The 121Sb Mössbauer parameters of AlSbSe4 (C2/m) was studied in r2SCAN+rVV10, where its isomer shift against InSb (Sb) equals 0.95 mm/s, its quadrupole coupling (Sb) equals 2.37 mm/s, its field gradient Vzz (Sb) equals -5.39 ×10²¹ V/m² and its field gradient's asymmetry (Sb) equals 0.26.
MnCuCs2S4 (Fddd) was studied in r2SCAN+rVV10, where its mean Bader basin volume (Cs) equals 37.0 Å³, its mean Bader basin volume (Cu) equals 13.1 Å³, its mean Bader basin volume (Mn) equals 10.3 Å³ and its mean Bader basin volume (S) equals 31.6 Å³.
Within r2SCAN, GaAu4Mg2 (C2/m) is found to have a states at the Fermi level per eV per atom of its element (Au 5d) of 0.068, a states at the Fermi level per eV per atom of its element (Ga 4s) of 0.10 and a states at the Fermi level per eV per atom of its element (Ga 4p) of 0.50.
Electron carriers in CuAgO2 (C2/m) was studied in r2SCAN + spin-orbit coupling (remark: The undoped crystal's own electrons and holes change the coefficient by 10 μV/K or more up to 10²⁰ per cm³ at 300 K, up to 10²¹ at 600 K and up to 10²¹ at 900 K, and the second set's often at heavier doping and lower temperature too. Those values hang on the overlap, and on giving electrons and holes the same relaxation time. r2SCAN can close a real gap. HSE06 gives these bands a gap of 0.83 eV), where its Seebeck coefficient at 900 K (doping 1e+18 per cm³) equals -21 μV/K, its Seebeck coefficient at 900 K (doping 1e+19 per cm³) equals -22 μV/K, its Seebeck coefficient at 900 K (doping 1e+20 per cm³) equals -29 μV/K and its Seebeck coefficient at 900 K (doping 1e+21 per cm³) equals -84 μV/K.
Within MACE-MPA-0 (machine-learned potential), Ru6Pd (C2/m) is found to have a volume of 14.2 Å³/atom.
C16H13FN2O6 (P21) was studied in r2SCAN+rVV10 shifted to the HSE06 gap, where its refractive index at long wavelengths equals 1.72, its electronic permittivity equals 2.97, its refractive index at 589 nm equals 1.76, its birefringence at long wavelengths equals 0.194, its birefringence at 589 nm equals 0.220 and its Abbe number equals 25.
Within r2SCAN, Au3Y2La3 (Immm) is found to have a unscreened plasma energy of free electrons of 3.45 eV, a least unscreened plasma energy over polarisations of 2.37 eV, a lowest plasmon of 11.20 eV, a plasmonic quality −ε1/ε2 at 633 nm of 0.18, a sunlight absorbed by an opaque piece of 39 % and a daylight through a 10 nm film of 26 %.
VTaLa2O8 (Cm) was studied in r2SCAN, where its volume equals 13.0 Å³/atom.